Simulation summary

| formula | symmetry | case | method | remark | result |
|---|---|---|---|---|---|
| TaWMo | I4mm | - | r²SCAN | - | interband ε2 at 0.5 eV 35; interband ε2 at 0.75 eV 35; interband ε2 at 1 eV 41; interband ε2 at 1.25 eV 35; interband ε2 at 1.5 eV 29; interband ε2 at 2 eV 23 |
| KBeH3 | P21/c | - | r²SCAN shifted to the HSE06 gap | - | direct absorption onset at α = 1 μm⁻¹ 5.84 eV; computed energy difference ΔE (absorption onset minus band gap) 0.52 eV; direct absorption onset at α = 10 μm⁻¹ 6.48 eV; direct optical absorption coefficient α at λ = 589 nm 0.00 per μm; ideal PCE at 0.5 μm absorber thickness (direct transitions only) 0.0 % |
| CeScI6 | P-31m | - | r²SCAN+rVV10 shifted to the HSE06 gap | - | zero-frequency electronic refractive index 2.02; clamped-ion dielectric permittivity ε(∞) 4.10; refractive index n (λ = 589 nm) 2.12; Δn (long-wavelength limit) 0.117; birefringence value (Δn) at λ = 589 nm 0.180; direct absorption onset at α = 1 μm⁻¹ 2.40 eV |
| amorphous germanium-tellurium-selenium (50 at.% Ge, 23 at.% Te and 27 at.% Se) | - | - | r²SCAN+rVV10 | a learned potential made the glass; this method failed its lab check; its conductivities tend to be low | Allen-Feldman thermal conductivity at 100 K 0.176 W/m·K; Allen-Feldman thermal conductivity at 150 K 0.187 W/m·K; Allen-Feldman thermal conductivity at 200 K 0.191 W/m·K; Allen-Feldman thermal conductivity at 250 K 0.193 W/m·K; Allen-Feldman thermal conductivity at 400 K 0.196 W/m·K; Allen-Feldman thermal conductivity at 500 K 0.197 W/m·K |
| LiHF | Fmmm | - | r²SCAN+rVV10 | - | main component Vzz of the EFG tensor at Li 0.174 ×10²¹ V/m²; EFG asymmetry parameter η at the Li site 0.05; magnitude of the Li quadrupole coupling constant 0.168 MHz; highest-frequency Li NQR line 0.084 MHz; main component Vzz of the EFG tensor at H 3.15 ×10²¹ V/m²; EFG asymmetry parameter η at the H site 0.03 |
| Sc3Se5 | C2/m | - | r²SCAN+rVV10 | - | mean atomic volume 24.0 Å³/atom |
| Ba3YSb2O9 | P-3m1 | - | r²SCAN | - | barium 5p occupation number per atom 5.9; occupied Ba 5p band center relative to the Fermi level -13.83 eV; yttrium 4d occupation number per atom 1.3; occupied Y 4d band center relative to the Fermi level -5.45 eV; antimony 5s occupation number per atom 0.9; occupied Sb 5s band center relative to the Fermi level -9.27 eV |
| Mg2YPt2 | I4/mmm | - | MS0 | - | mean atomic volume 19.7 Å³/atom |
| Ti4InBiN2 | P-6m2 | - | r²SCAN | - | free-carrier plasma frequency 4.15 eV; rms electron group velocity at EF 4.14 ×10⁵ m/s; bulk resistivity × electron mean free path 12.6 ×10⁻¹⁶ Ω m²; lowest Drude plasma frequency 2.04 eV; ωp,max 4.88 eV; ρλ along the most favorable axis 9.24 ×10⁻¹⁶ Ω m² |
| V2Se | P4/nmm | - | rVV10 | without LO-TO splitting | highest-frequency Γ mode without LO–TO splitting 316 1/cm |
| Mg2ZnN2 | I4/mmm | Mg vacancy, in equilibrium with the phases into which the crystal would decompose | r²SCAN with HSE06 band edges | - | formation energy at the VBM for charge state +4 2.37 eV; formation energy at the VBM for charge state +3 2.62 eV; formation energy at the VBM for charge state +2 2.95 eV; formation energy at the VBM for charge state +1 3.39 eV; formation energy at the VBM for charge state -2 5.52 eV |
| LaCo3Ga2 | P6/mmm | - | r²SCAN with spin–orbit coupling | - | m_orb(Co) for M ∥ c 0.079 Bohr magnetons; m_orb(Co) for M ∥ a 0.074 Bohr magnetons |
| PdPtGe | P63mc | +2.4% biaxial strain in the (0001) plane, other dimensions held | r²SCAN | - | computed band-gap energy 0.00 eV |
| Sr2CuO2I2 | I4/mmm | at a temperature of 600 K | r²SCAN+rVV10 | - | lattice component of thermal conductivity (κl) 1.6 W/m·K; lattice thermal conductivity without isotope scattering 1.6 W/m·K; lattice thermal conductivity at a crystallite size of 100 nm 1.3 W/m·K; phonon thermal diffusivity 0.92 mm²/s; isochoric volumetric heat capacity 1.77 MJ/(m³ K); mode-heat-capacity-weighted average anharmonic linewidth as a percentage of frequency 6.8 |
| La2RhAuGa | P21/m | - | r²SCAN | - | mean atomic volume 24.1 Å³/atom |
| film of P21/m zirconium trisulfide (001) on P-3m1 CaMg2As2(0001) | - | - | r²SCAN+rVV10 with HSE06 band edges | - | ΔEv (ZrS3 relative to CaMg2As2) -1.61 eV; ΔEc (ZrS3 relative to CaMg2As2) -1.49 eV |
| γ-TiCu | - | (100) face, terminated by a half layer of TiCu over TiCu | r²SCAN | - | mean of the two principal surface stresses (tension positive) 2.4 N/m |
| Mg2Sn3Se6S2 | P213 | - | r²SCAN+rVV10 | - | mean atomic volume 25.0 Å³/atom |
| InSiS3 | P-31m | free-standing 2D crystal, 1 ML | HSE06+D3 | - | cleavage energy Ecl 0.20 J m⁻² |
| SrLa2Zn3 | P4/mmm | - | r²SCAN | - | E_f -0.28 eV per atom |
| Ba2PdCuN | P4/mmm | As substituting for N, 1 in 6 | r²SCAN | - | substitutional energy 0.19 eV |
| MgZnIn14 | P4/mmm | - | r²SCAN | - | ρλ figure of merit along the worst transport axis 11.1 ×10⁻¹⁶ Ω m² |
| AgSc(CO3)2 | R-3 | (0001) face, alt. termination | r²SCAN+rVV10 | may be polar | E_surf 1.04 J m⁻² |
| KNaS2 | P-62m | - | r²SCAN+rVV10 | - | formation energy relative to the convex hull 46 meV atom⁻¹; E_coh per atom 3.09 eV per atom; mass per unit volume 2.01 g/cm3 |
| antifluorite Be2C | - | - | LDA | - | computed band-gap energy 1.21 eV |
| (H3O)2ZrF6 | C2/c | - | r²SCAN and r²SCAN+rVV10 | - | static dielectric constant ε0 7.6 |
| Ba2CdAs2 | Pmmn | - | HSE | - | computed band-gap energy 0.99 eV |
| Na2ZnSnO4 | I-42m | - | derived from G0W0@HSE06 | - | G0W0 correction to the HSE06 band gap 1.31 eV |
| amorphous Si0.198C0.744N0.058:H (14 at.% H, mass density 2.744 g cm⁻³) | - | - | r²SCAN+rVV10 | a learned potential made the glass; the glass is under strong stress | system pressure 10.2 GPa |
| P6/mmm CoSn(10-10)/F-43m aluminum phosphide (110) | - | - | r²SCAN+rVV10 | this method failed a lab check: work of separation | work of separation per unit area 1.69 J m⁻² |
| LuPdSn | P-62m | - | GGA-PBEsol | - | magnetization M 0.00 μB/atom |
| Nb2In5 | P4/mbm | - | HSE | doubtful: it includes the strain energy of another functional's geometry | E_f -0.13 eV per atom |